PBE+U predicts that CoK$_6$O$_4$ (space group No. 186) has a unit cell volume (22 atoms) of 425.0 Å³.
DFT-LDA gives beta-Ga$_2$Se$_3$ a unit cell volume of 473.2 Å³, a number of atoms in the cell of 20 and a volume per atom of 23.66 Å³.
AM05 predicts that SnZrO$_4$ (space group No. 65) has a unit cell volume (12 atoms) of 151.0 Å³.
CHGNet 0.3.0 (machine-learned potential) gives Sn3SeTe2 (space group P3m1) a unit cell volume (Z = 1) of 187.1 Å³.
r2SCAN meta-GGA gives Cs2LiScBr6 (space group R-3m) a unit cell volume (hexagonal axes, Z = 6) of 1961 Å³ and a volume per atom of 32.69 Å³.
r2SCANh predicts that PdIn$_7$V$_7$O$_{32}$S (space group No. 1) has a unit cell volume of 642.7 Å³, a number of formula units Z of 1 and a volume per atom of 13.39 Å³.
DFT (PBEsol) predicts that Mn$_4$HfTi (space group No. 164) has a unit cell volume of 154.1 Å³ and a number of atoms in the cell of 12.
RPBE predicts that cubic perovskite SnPbO$_3$ has a unit cell volume (Z = 1) of 73.76 Å³.
GAM gives ThSi2-type YSi2 (space group I41/amd) a unit cell volume (Z = 4) of 208.4 Å³.
r2SCAN+U gives TiNb2O4 (space group P-1) a unit cell volume (Z = 4) of 340.2 Å³.
r2SCAN+U+rVV10 predicts that Ta$_2$CoO$_7$ (space group No. 2) has a unit cell volume (80 atoms) of 913.6 Å³.
DFT (PBEsol) gives Ga5AsSb4 (space group R3m) a unit cell volume (hexagonal axes) of 821.3 Å³ and a number of atoms in the cell of 30.